DFT-HSE06 gives Mg on Cu's site next to a vacancy of O in Cu2O (space group Pn-3m) (remark: Mg_Cu–v_O(0) has rearranged away from the named sites) a (0/−) defect level above the top of the valence band of 1.80 eV and a (0/−) defect level below the bottom of the conduction band of 0.23 eV.

DFT-HSE06 gives a Li_Zn center in Zn3Se2S (space group Cc, No. 9) (4a position with (x, y, z) = (0, 0.08, 0)) a (0/−) defect level above the top of the valence band of 0.09 eV and a (0/−) defect level below the bottom of the conduction band of 2.59 eV.

DFT-HSE06 gives a v_Zn center in ordered Mg0.25Hg0.25Zn0.5S (space group I-42m, No. 121) (remark: further charges may be stable) a (4+/2+) defect level above the top of the valence band of 0.04 eV, a (4+/2+) defect level below the bottom of the conduction band of 2.64 eV, a (2+/0) defect level above the top of the valence band of 0.78 eV, a (2+/0) defect level below the bottom of the conduction band of 1.90 eV, a (0/2−) defect level above the top of the valence band of 1.17 eV and a (0/2−) defect level below the bottom of the conduction band of 1.50 eV.

DD-RSH-CAM gives a v_S center in ordered Al2CSe0.5S0.5 (space group I-4, No. 82) (remark: further charges may be stable) a (2+/+) defect level above the top of the valence band of 1.67 eV, a (2+/+) defect level below the bottom of the conduction band of 0.95 eV, a (+/0) defect level above the top of the valence band of 1.85 eV and a (+/0) defect level below the bottom of the conduction band of 0.77 eV.